Calculated properties

According to CHGNet 0.3.0 (machine-learned potential), B1 yttrium bismuthide has a unit cell volume of 255.9 Å³ and a number of atoms in the cell of 8.
According to PBEsol, antifluorite diberyllium boride (Fm-3m) has a cell volume (12 atoms) of 94.62 Å³.
At the r2SCAN+D3(BJ) level, BiSbSeTe<sub>2</sub> (C2/m) shows a volume of the unit cell (Z = 4) of 640.4 Å³.
At the PBEsol level, InAlAsSb (R3m) shows a unit cell volume (hexagonal axes) of 342.5 Å³ and a number of formula units Z of 3.
At the LDA level, tetragonal Cd4SSeTe2 (P-4m2, no. 115) shows a cell volume of 230.4 Å³ and a number of formula units Z of 1.
According to r2SCAN, Y<sub>3</sub>Pt<sub>2</sub>Sn<sub>3</sub> (Cmcm) has a unit cell volume (32 atoms) of 748.2 Å³.
At the r2SCAN level, Hf<sub>19</sub>C<sub>11</sub>P<sub>5</sub>S<sub>4</sub> (P3m1) shows a cell volume of 587.7 Å³, a number of formula units Z of 1 and a volume per atom of 15.07 Å³.
At the r2SCAN level, K<sub>10</sub>PdPtAg<sub>2</sub>O<sub>4</sub> (I4/mmm) shows a cell volume V (36 atoms) of 1043 Å³.
At the MACE-MPA-0 (machine-learned potential) level, HfZrSi<sub>4</sub>C<sub>6</sub> (Cm) shows a unit cell volume of 287.8 Å³, a number of formula units Z of 2 and a volume per atom of 11.99 Å³.
At the HSE06 level, La2LuZr3Ga4 (C222) shows a cell volume V of 489.9 Å³ and a number of formula units Z of 2.
At the r2SCAN level, tetragonal RbK5O3 (P4/nmm, no. 129) shows a cell volume V (18 atoms) of 391.1 Å³.
At the PBE level, Cs<sub>2</sub>MoTlF<sub>6</sub> (Fm-3m) shows a volume of the unit cell (40 atoms) of 874.2 Å³ and a volume per atom of 21.85 Å³.
At the PBEsol level, CsAgLi2Sn2S4 (Cm) shows a cell volume (20 atoms) of 572.5 Å³.
According to PBEsol, La<sub>2</sub>TiN<sub>2</sub>Se<sub>2</sub> (I4/mmm) has a unit cell volume (Z = 2) of 254.2 Å³.
According to r2SCAN+rVV10, Zr<sub>3</sub>O<sub>7</sub> (Pmmn) has a volume of the conventional unit cell (80 atoms) of 941.6 Å³.
According to HSE06, MnRh2In (P4/mmm) has a unit cell volume of 61.60 Å³ and a number of formula units Z of 1.